First-principles data

Crystal; Space group; Method; Remark; Alloy formation enthalpy from the P4/mmm parent compounds MgSc4Zr and CdSc4Zr [meV/atom]
MgCdSc8Zr2; I4/mmm; SCAN+rVV10; doubtful: it includes the strain energy of another functional's geometry; -12.27